At the DFT-HSE06 level, C4S6 (P21/c) shows a calculated band gap of 2.33 eV. According to r²SCAN+rVV10 with HSE06 band edges, Pt(001) on BaO-ended BaZrO3(001) (cubic perovskite structure) has an electron barrier of 2.06 eV. At the DFT-r2SCAN level, orthorhombic Pt4AgZn8 (Pmm2) shows a colour CIELAB (L*) of 82, a colour CIELAB (a*) of 2, a colour CIELAB (b*) of 6 and a colour CIELAB (C*) of 6. At the r²SCAN with HSE06 band edges level, N incorporated on the O sublattice in triclinic Ca2(Se2O5)(SeO3) (P-1) (lattice site 2i, frac. coords [0.25, 0.07, 0.96]) shows a transition level above valence band (+3/+2) of 0.55 eV, a transition level below conduction band (+3/+2) of 4.37 eV, a transition level above valence band (+2/+1) of 1.20 eV, a transition level below conduction band (+2/+1) of 3.72 eV, a transition level above valence band (0/-1) of 2.32 eV and a transition level below conduction band (0/-1) of 2.61 eV.